Simulation summary

Ba5Mn4Nd8O21 in No. 87 by r²SCAN+U (remark: 4f levels left out) => E above hull 0.0 meV/atom, theoretical density 6.61 g cm⁻³, total magnetic moment without the 4f contribution 0.00 μB per formula unit
GeHfPd5 in No. 123 by r2SCAN => net spin moment 0.00 μ_B/atom
Ca2CuF2O2 in No. 139 by r²SCAN+U => volume per atom 12.4 A^3/atom
C18H26N4NiO4 in No. 2 by r²SCAN+rVV10 => magnetic moment at the Ni site 1.63 μ_B
Sc3Y5 in No. 99 by r2SCAN => formation energy per atom 0.08 eV/atom
PdSe in No. 135 by r2SCAN => G 24.6 GPa, elastic modulus (E) 68.4 GPa, Poisson's coefficient ν 0.39, theoretical density 7.66 g cm⁻³, bulk modulus (K) 104 GPa, universal anisotropy 1.5 [experiment: PdSe (P42/m): density = 7.8 g/cm³]
F6GePd in No. 148, at T = 600 K by r2SCAN => cutoff frequency for 50% of the phonon heat transport in 100 nm grains 53 1/cm, cutoff frequency for 90% of the phonon heat transport in 100 nm grains 133 1/cm
F6ReSr in No. 148 by HSE06 (remark: without LO-TO splitting) => highest-frequency Γ mode without LO–TO splitting 660 1/cm
Mn3NaO12V4 in No. 12 by r²SCAN+U => theoretical density 4.87 g cm⁻³
RhTi3 in No. 71 by r2SCAN => interband contribution to ε_2 at 0.5 eV 78, interband contribution to ε_2 at 0.75 eV 52, interband contribution to ε_2 at 1 eV 51, interband contribution to ε_2 at 1.25 eV 44, interband contribution to ε_2 at 1.5 eV 35, interband contribution to ε_2 at 2 eV 26
Ni5Zn in No. 189 by r2SCAN => ρλ along the worst axis 7.88 ×10⁻¹⁶ Ω m², current spin polarization 64 %
GaPS3Se in No. 1 by PET-MAD-S 1.6+D3(BJ) (machine-learned potential) => volume per atom 23.1 A^3/atom